Ti2Ni2Ir2ZnAl (P-4m2), (001) surface, ending in half a plane of TiZn over NiIr | DFT (r2SCAN) | WF 3.6 eV
tetragonal erbium titanium germanide ErTiGe (001) (P4/nmm), Er termination above Ge | DFT (r2SCAN) | WF 2.8 eV
cubic lutetium tantalum oxide Lu2Ta2O7 (100) (Fd-3m), 2 O (out of 5 O) termination above O | DFT (r2SCAN) | WF 4.6 eV
monoclinic calcium cobalt oxide Ca2Co3O8 (110) (C2/m), spin-unpolarized | DFT (r2SCAN) | WF 4.8 eV
tetragonal intermetallic MgTiIrPt (100) (I-4m2), t_film = 4.1 Å | r2SCAN+SOC | WF 4.2 eV
monoclinic zirconium cobalt germanide Zr2CoGe (001) (P2_1/m), t_film = 20.6 Å | vdW-DF-cx | WF 2.6 eV
hexagonal intermetallic SrAu6In4 (0001) (P-6), Au3In3 termination above SrAu3In | DFT (r2SCAN) | WF 4.4 eV
monoclinic titanium oxide Ti5O2 (100) (C2/c), Ti termination above O, Ti, Ti and Ti | DFT (r2SCAN) | WF 3.1 eV
monoclinic nickel titanium nitride NiTi3N4 (001) (P2_1/m) | DFT (r2SCAN) | WF 4.2 eV
orthorhombic Hf2BC (101) (Cmcm) | DFT (r2SCAN) | WF 3.8 eV
tetragonal intermetallic CoNi5 (100) (P4/mmm), a half layer of CoNi2 termination above 3 Ni | DFT (r2SCAN) | WF 4.5 eV
hexagonal titanium gallium arsenide Ti6Ga2As (10-10) (P-62m), t_film = 12.1 Å | DFT-PBEsol | WF 4.1 eV